Calculated properties

compound & space group & functional & result \\
\hline
Ce4 O4 S3 & Pbam & DFT (r2SCAN) & resistivity times mean free path along worst axis 688 ×10⁻¹⁶ Ω m²; spin polarisation of current 50 % \\
Ag1 C1 La2 Ru1 & P4/mmm & DFT (r2SCAN) & resistivity times mean free path along worst axis 20.2 ×10⁻¹⁶ Ω m² \\
InSn2Se3 & I4/mmm & r2SCAN+rVV10 & resistivity times mean free path along worst axis 59.3 ×10⁻¹⁶ Ω m² \\
Ta3NbPt & P21/m & DFT (r2SCAN) & resistivity times mean free path along worst axis 18.4 ×10⁻¹⁶ Ω m² \\
Al2 La1 Ni1 Rh1 & P4/nmm & DFT (r2SCAN) & resistivity times mean free path along worst axis 30.6 ×10⁻¹⁶ Ω m² \\
Ni1 Pd2 Sn4 & C2/m & DFT (r2SCAN) & resistivity times mean free path along worst axis 20.5 ×10⁻¹⁶ Ω m² \\
Ru1 Sc3 & Immm & DFT (r2SCAN) & resistivity times mean free path along worst axis 21.7 ×10⁻¹⁶ Ω m² \\
Au1 Ga4 Mg5 & P4/mmm & DFT (r2SCAN) & resistivity times mean free path along worst axis 9.66 ×10⁻¹⁶ Ω m² \\
Mg2Rh3Ga & Cmmm & DFT (r2SCAN) & resistivity times mean free path along worst axis 11.3 ×10⁻¹⁶ Ω m² \\
Au2 Er5 Sb1 & I4/mcm & DFT (r2SCAN) & resistivity times mean free path along worst axis 31.3 ×10⁻¹⁶ Ω m² \\
Hf1 Mg1 Sc1 & P4/nmm & DFT (r2SCAN) & resistivity times mean free path along worst axis 64.7 ×10⁻¹⁶ Ω m² \\
V4Ni2Rh3 & C2/m & DFT (r2SCAN) & resistivity times mean free path along worst axis 21.4 ×10⁻¹⁶ Ω m² \\
YSc2Ga9 & P4/mmm & DFT (r2SCAN) & resistivity times mean free path along worst axis 10.9 ×10⁻¹⁶ Ω m² \\
Y4Sb2PSe & P2/m & r2SCAN+rVV10 & resistivity times mean free path along worst axis 28.8 ×10⁻¹⁶ Ω m² \\
BaRuInP & P4/nmm & r2SCAN+rVV10 & resistivity times mean free path along worst axis 179 ×10⁻¹⁶ Ω m² \\
ScZr2Ni3Al3 & Amm2 & DFT (r2SCAN) & resistivity times mean free path along worst axis 36.9 ×10⁻¹⁶ Ω m² \\